{"formula": "Ba₃HfBi₅", "sg": "P6₃/mcm", "xc": "r²SCAN+rVV10", "volume of the conventional unit cell (Z = 2) [Å³]": 623.7}
{"formula": "Sm₄Ti₃O₁₂", "sg": "R3̄", "xc": "r²SCAN", "volume of the conventional unit cell (hexagonal axes) [Å³]": 662.9, "number of formula units Z": 3, "volume per atom [Å³]": 11.63}
{"formula": "D024 TiNi₃", "xc": "r²SCAN", "volume of the conventional unit cell [Å³]": 182.1, "number of formula units Z": 4, "volume per atom [Å³]": 11.38}
{"formula": "Magnéli phase V₇O₁₃", "xc": "r²SCAN+U", "volume of the conventional unit cell (40 atoms) [Å³]": 402.8, "volume per atom [Å³]": 10.07}